Calculated properties

Crystal & Space group & Theory & Volume-normalised absorption cross-section of a small spherical particle in water over 400–700 nm [μm²/μm³] & Volume-normalised absorption cross-section of a small spherical particle in water over 700–1350 nm [μm²/μm³] \\
\hline
tetragonal SrAg$_2$Zn$_4$ & I4/mmm, #139 & DFT (r2SCAN) & 15 & 5.1 \\
Sr2Pd3CuGe4 & P-4m2 & DFT (r2SCAN) & 24 & 8.7 \\
tetragonal ThIrBC & P4/nmm, #129 & DFT (r2SCAN) & 12 & 5.4 \\
Ca2IrPt3Sn4 & P-4m2 & DFT (r2SCAN) & 26 & 5.1 \\